Calculations on Hf2In3 (P4/m) with r2SCAN meta-GGA yield an elastic tensor component C16 of -7.0 GPa. Calculations on monoclinic lanthanum copper oxide LaCu₂O₄ (#15) with r2SCAN meta-GGA yield an elastic tensor component C44 of 53.9 GPa, an elastic tensor component C55 of 53.7 GPa, an elastic tensor component C66 of 51.4 GPa, an elastic tensor component C15 of -26.3 GPa, an elastic tensor component C25 of -4.4 GPa and an elastic tensor component C35 of 18.9 GPa.